Simulation summary

Task: estimate the r2SCAN+U result for monoclinic Ca5CoO6 (131) in No. 12 (Ca5CoO6-terminated, with Ca5CoO6 beneath).
Answer: filled surface states above valence top 0.16 eV and tensile surface stress averaged over directions 2.1 N/m